DFT results

Compound	Space group	Method	Remark	ΔH_mix relative to Mo3CAs (Cmcm) and Mo3CP (Cmcm) [meV/atom]
As1 C2 Mo6 P1	Amm2	DFT-PBEsol	doubtful: the cell and its end members may not have kept one structure	8.342